We ran rigid-ion Morse (force field) on tetragonal ordered Sr$_{0.5}$Ba$_{0.5}$ZrO$_3$ in I$\bar{4}$2m and found that its unit-cell volume is 290.4 Å³ and its number of atoms in the cell is 20.

We ran DFT-r2SCAN on tetragonal La$_2$BiGaBr$_3$ in P4/mmm and found that its unit-cell volume is 238.1 Å³ and its number of atoms in the cell is 7.

When CaAgScS3 in P21/m is calculated with DFT-r2SCAN, the unit-cell volume is 246.5 Å³ and the number of formula units Z is 2.

We ran DFT-PBEsol on rhombohedral TaCoNiSi$_3$ in R3m and found that its unit-cell volume (hexagonal axes) is 248.6 Å³ and its number of atoms in the cell is 18.